According to DFT (r2SCAN), Ra3Hf2O7 (space group I4/mmm) has a unit cell volume (Z = 2) of 397.7 Å³.

According to DFT (r2SCAN), TcNiSi2 (space group P4/nmm) has a conventional cell volume of 96.24 Å³, a number of formula units Z of 2 and a volume per atom of 12.03 Å³.

According to DFT (r2SCAN), Fe3Co2NiSi2 (space group P4_2/mcm) has a cell volume V of 176.6 Å³, a number of atoms in the cell of 16 and a volume per atom of 11.04 Å³.

At the vdW-DF3-opt2 level, Ba2Co2RhAuB4 (space group C222) shows a volume of the conventional unit cell (Z = 2) of 325.3 Å³ and a volume per atom of 16.27 Å³.

At the DFT (r2SCAN) level, CaGd2ThS6 (space group Pmn2_1) shows a cell volume V of 453.4 Å³, a number of atoms in the cell of 20 and a volume per atom of 22.67 Å³.

At the DFT (PBEsol) level, Ag4Al (space group R-3m) shows a unit cell volume (hexagonal axes, 15 atoms) of 246.2 Å³.

At the DFT (r2SCAN) level, PrMn2As3O12 (space group P2) shows a volume of the unit cell of 204.7 Å³ and a number of formula units Z of 1.

At the DFT (PBEsol) level, NaBeP (space group P-6m2) shows a cell volume V of 51.75 Å³ and a number of atoms in the cell of 3.

According to MACE-MPA-0 (machine-learned potential), In6GaBi (space group P4/mmm) has a cell volume of 216.7 Å³ and a number of atoms in the cell of 8.

According to r²SCAN+rVV10, C3H3P7S3 (space group P-1) has a conventional cell volume (32 atoms) of 530.5 Å³ and a volume per atom of 16.58 Å³.

At the DFT (r2SCAN) level, K5AmMo4O16 (space group P2/m) shows a unit cell volume (26 atoms) of 435.8 Å³.

At the PET-MAD-S 1.6 (machine-learned potential) level, MgHfRuPt (space group F-43m) shows a unit cell volume (16 atoms) of 258.2 Å³.

According to hybrid DFT (HSE06), CaZnSn (space group P6_3/mmc) has a unit cell volume of 152.7 Å³, a number of formula units Z of 2 and a volume per atom of 25.44 Å³.

According to PET-OMAD-S (machine-learned potential), InNbC2 (space group P63mc) has a unit cell volume of 120.7 Å³ and a number of atoms in the cell of 8.

According to DFT (r2SCAN), Ru2CrGa (space group Fm-3m) has a unit-cell volume of 211.7 Å³ and a number of atoms in the cell of 16.

According to rVV10, MgGaAs (space group C2) has a unit cell volume (12 atoms) of 283.9 Å³.